DFT results

ordered Zr0.25Ti0.75As in P3m1 | GGA-PBEsol | logarithmic average phonon frequency ω_log: 20.7 meV | electron–phonon coupling constant times mean square phonon energy: 108 meV²